InPt₅Ge in P4/mmm by r2SCAN -> volume of the conventional unit cell 114.4 Å³, number of atoms in the cell 7
Mg3BeS2Se2 in R3m by LDA -> volume of the conventional unit cell (hexagonal axes) 513.1 Å³, number of atoms in the cell 24, volume per atom 21.38 Å³